Calculated properties

| Formula | Space group | Case | Theory | Remark | Result |
|---|---|---|---|---|---|
| amorphous germanium-antimony-tellurium-selenium (19 at.% Ge, 28 at.% Sb, 32 at.% Te and 21 at.% Se) | - | - | r2SCAN+rVV10 | a learned potential made the glass | harmonic phonon specific heat at 500 K 0.234 J g⁻¹ K⁻¹; harmonic phonon specific heat at 600 K 0.235 J g⁻¹ K⁻¹ |
| RhCo3Ni2Cu6 | I4/mmm | - | r2SCAN meta-GGA | - | ΔHf 0.11 eV per atom |
| AuCuMgZn | F-43m | on the lattice of AuAgCuZn | DFT-LDA | - | electronic density of states near the Fermi level (within about 0.2 eV) 0.261 states/eV per atom; mean Fermi speed 12.63 10⁵ m/s |
| CaMg15 | P-6m2 | - | r2SCAN meta-GGA | - | imaginary part of the dielectric constant due to interband transitions at 3 eV 2.9; imaginary part of the dielectric constant due to interband transitions at 5 eV 0.78 |
| YF3 | P63/m | interstitial Y | r2SCAN with HSE06 band edges | - | luminescence band width at 300 K for capture of a hole by the defect with charge +2 0.88 eV |
| Cl6MoNa3 | P-31c | - | HSE06 hybrid DFT | - | maximum absolute local magnetic moment on Mo (atomic-sphere integration) 2.13 μ_B |
| Cu2Sb-type AlGeMn | - | migration of the Mn vacancy, path: the easiest | r2SCAN on a learned potential's paths | - | migration energy ΔEm 1.78 eV |
| CdHg2Te3 | Cc | at 300 K | r2SCAN+rVV10 | - | size of cubic forces relative to harmonic forces in per cent for classical thermal motion 26; percentage contribution of four-phonon processes to the scattering of heat-carrying phonons 43 |